First-principles data

CoGe2 [Pnnm]
functional: PBEsol
conventional cell volume (Z = 2): 88.50 Å³

Mo3Co3Al2 [R32]
functional: HSE06
conventional cell volume (hexagonal axes): 312.6 Å³
number of formula units Z: 3

monoclinic NiKO$_{2}$ [C2/m, No. 12]
functional: r2SCAN+U
conventional cell volume (8 atoms): 94.32 Å³

monoclinic Nb$_{2}$Ta$_{4}$O$_{15}$ [C2/m, No. 12]
functional: r2SCAN
conventional cell volume (42 atoms): 582.5 Å³
volume per atom: 13.87 Å³

Ca3AsN [Pnma]
functional: r2SCAN+rVV10
conventional cell volume (20 atoms): 422.4 Å³
volume per atom: 21.12 Å³

tetragonal B$_{2}$CTe [I$\bar{4}$2d, No. 122]
functional: HSE06
conventional cell volume: 181.2 Å³
number of atoms in the cell: 16

orthorhombic ZrMg$_{3}$O$_{5}$ [Pmma, No. 51]
functional: r2SCAN
conventional cell volume: 791.3 Å³
number of atoms in the cell: 72

Rb3CdZn2F9 [P-3m1]
functional: r2SCAN
conventional cell volume: 222.8 Å³
number of formula units Z: 1

tetragonal ordered GeSe$_{0.25}$Te$_{0.75}$ [P4/mmm, No. 123]
functional: PBEsol
conventional cell volume (8 atoms): 198.2 Å³

monoclinic KAsSe$_{2}$ [Cc, No. 9]
functional: HSE06
conventional cell volume: 1074 Å³
number of formula units Z: 8

Ir2CrGa [P4/mmm]
functional: r2SCAN
conventional cell volume (4 atoms): 54.84 Å³

tetragonal CaB$_{2}$C$_{2}$ [I4/mcm, No. 140]
functional: PET-OMAD-S (machine-learned potential)
conventional cell volume (Z = 4): 206.9 Å³

monoclinic HgIn$_{4}$S$_{3}$ [P2/c, No. 13]
functional: PET-OMAD-S (machine-learned potential)
conventional cell volume: 367.1 Å³
number of atoms in the cell: 16
volume per atom: 22.95 Å³

tetragonal InTe [I4/mcm]
functional: optB88-vdW
conventional cell volume: 549.1 Å³
number of atoms in the cell: 16

tetragonal Rh$_{3}$VTi$_{2}$As$_{3}$ [I$\bar{4}$m2, No. 119]
functional: r2SCAN
conventional cell volume: 298.3 Å³
number of atoms in the cell: 18
volume per atom: 16.57 Å³

rhombohedral CuPdY$_{3}$ [R3, No. 146]
functional: revTPSS
conventional cell volume (hexagonal axes): 1069 Å³
number of formula units Z: 9

rhombohedral Sc$_{3}$N [R$\bar{3}$c, No. 167]
functional: r2SCAN
conventional cell volume (hexagonal axes, Z = 6): 437.4 Å³
volume per atom: 18.22 Å³

orthorhombic InGa$_{2}$NSb$_{2}$ [Imm2, No. 44]
functional: optB86b-vdW
conventional cell volume (12 atoms): 285.5 Å³
volume per atom: 23.79 Å³

tetragonal MnPd$_{8}$ [I4/mmm, No. 139]
functional: MACE-MPA-0 (machine-learned potential)
conventional cell volume (18 atoms): 277.3 Å³
volume per atom: 15.40 Å³

orthorhombic MoThB$_{4}$ [Cmmm, No. 65]
functional: r2SCAN
conventional cell volume: 273.0 Å³
number of formula units Z: 4
volume per atom: 11.38 Å³

monoclinic ZrCaGe$_{2}$O$_{7}$ [C2, No. 5]
functional: PBEsol
conventional cell volume (22 atoms): 294.4 Å³

orthorhombic Ni$_{4}$LaSi [Cmmm, No. 65]
functional: PBEsol
conventional cell volume (12 atoms): 167.0 Å³

thortveitite-type In2Ge2O7 [C2/m]
functional: PET-OMAD-S (machine-learned potential)
conventional cell volume: 286.4 Å³
number of atoms in the cell: 22
volume per atom: 13.02 Å³

tetragonal lithium aluminum diselenide [I$\bar{4}$2d, No. 122]
functional: PBEsol
conventional cell volume: 366.2 Å³
number of atoms in the cell: 16
volume per atom: 22.89 Å³

FeB-type titanium monoboride
functional: PBE
conventional cell volume: 85.26 Å³
number of atoms in the cell: 8

monoclinic Mn$_{2}$V$_{4}$Ge$_{3}$C$_{3}$ [C2/c, No. 15]
functional: r2SCAN
conventional cell volume: 566.9 Å³
number of atoms in the cell: 48

TiWN2 [Pmm2]
functional: vdW-DF-cx
conventional cell volume (4 atoms): 39.27 Å³

orthorhombic Rh$_{2}$HfY [Cmcm, No. 63]
functional: r2SCAN+rVV10
conventional cell volume (Z = 4): 301.6 Å³

C15 Ir$_{2}$Ho
functional: SCAN
conventional cell volume: 412.6 Å³
number of formula units Z: 8

monoclinic Al$_{3}$In$_{3}$P$_{4}$As$_{2}$ [Cm, No. 8]
functional: PBEsol
conventional cell volume (Z = 2): 566.5 Å³

tetragonal Pd$_{8}$Zr [I4/mmm, No. 139]
functional: SevenNet-l3i5 (machine-learned potential)
conventional cell volume: 289.3 Å³
number of atoms in the cell: 18
volume per atom: 16.07 Å³

tetragonal AlNi$_{2}$Ti$_{3}$ [P4/mmm, No. 123]
functional: EAM (force field)
conventional cell volume (Z = 1): 91.72 Å³